rev-vdW-DF2 run on SbSiSeS2 (P-1, No. 2) finished: computed least direct gap = 0.74 eV
HSE06 run on NaNbN2 (R-3m, No. 166) finished: computed least direct gap = 2.23 eV
HSE06 run on boron oxide-I finished: computed least direct gap = 8.63 eV, density = 2.43 g/cm³; vs lab value: density = 2.56 g/cm³ (B2O3-I (hexagonal))
HSE06 run on palladium dioxide (Pnnm, No. 58) finished: computed least direct gap = 1.88 eV